First-principles data

GaAl3O6 (R-3, No. 148)
functional: DFT-PBE
volume of the conventional unit cell (hexagonal axes, 60 atoms): 543.6 Å³
volume per atom: 9.060 Å³

Al3PSe3 (C222_1, No. 20)
functional: DFT-r2SCAN
cell volume V: 661.1 Å³
number of atoms in the cell: 28
volume per atom: 23.61 Å³

Ni5Ge2 (P6_3cm, No. 185)
functional: DFT-PBEsol
unit cell volume (42 atoms): 478.0 Å³

Sr2AsF (Cmcm, No. 63)
functional: DFT-r2SCAN
cell volume V (16 atoms): 461.8 Å³

AgSO3 (P21/m)
functional: PBE+D3(BJ)
cell volume (20 atoms): 256.3 Å³

Ba3Sc4O9 (R-3, No. 148)
functional: PET-MAD-S 1.6 (machine-learned potential)
volume of the conventional unit cell (hexagonal axes): 689.9 Å³
number of formula units Z: 3
volume per atom: 14.37 Å³

Sc2FeGe2 (Pbam)
functional: DFT-r2SCAN
conventional cell volume (10 atoms): 174.1 Å³

In2PAs (Cm, No. 8)
functional: DFT-HSE06
conventional cell volume: 432.7 Å³
number of formula units Z: 4
volume per atom: 27.04 Å³

LaMnP2 (R-3m, No. 166)
functional: DFT-r2SCAN
unit cell volume (hexagonal axes, Z = 3): 246.1 Å³
volume per atom: 20.51 Å³

SiS2 (I-43m)
functional: DFT-r2SCAN
unit-cell volume: 990.4 Å³
number of formula units Z: 12

Sr5Cu2Ga (I4/mcm, No. 140)
functional: DFT-r2SCAN
cell volume: 1071 Å³
number of formula units Z: 4

HfSSe (P3m1, No. 156)
functional: PBE+D3(BJ)
volume of the unit cell: 68.59 Å³
number of atoms in the cell: 3

SrCu5P3 (Cmcm, No. 63)
functional: DFT-r2SCAN
unit cell volume (Z = 4): 542.9 Å³

AgLu2AsSe2 (I-4m2, No. 119)
functional: r2SCAN+SOC
cell volume V: 358.4 Å³
number of atoms in the cell: 12

Ni2AuCuIn2 (P3m1, No. 156)
functional: DFT-PBEsol
volume of the unit cell (6 atoms): 89.82 Å³

LiCdP (P-3m1, No. 164)
functional: DFT-r2SCAN
cell volume: 112.9 Å³
number of atoms in the cell: 6

CaSrTi2O6 (Pmm2, No. 25)
functional: MACE-MPA-0 (machine-learned potential)
unit cell volume: 122.5 Å³
number of atoms in the cell: 10

Cu5In (P-6m2, No. 187)
functional: optB86b-vdW
unit cell volume (6 atoms): 82.74 Å³

ZrWN2 (Pnma, No. 62)
functional: DFT-r2SCAN
unit cell volume: 177.0 Å³
number of atoms in the cell: 16
volume per atom: 11.06 Å³

Hf2ReOs (Fm-3m, No. 225)
functional: DFT-PBEsol
unit cell volume (16 atoms): 269.9 Å³

Rb2AgSb (Cmcm, No. 63)
functional: DFT-PBEsol
unit cell volume: 585.5 Å³
number of formula units Z: 4

ScZr2Sb2 (P4/mbm, No. 127)
functional: DFT-r2SCAN
cell volume V (Z = 2): 230.0 Å³

PdSe2 (P63/mmc)
functional: rev-vdW-DF2
cell volume V (6 atoms): 123.6 Å³
volume per atom: 20.60 Å³

Mg3Al2N4 (C2/c, No. 15)
functional: DFT-PBE
cell volume: 397.9 Å³
number of atoms in the cell: 36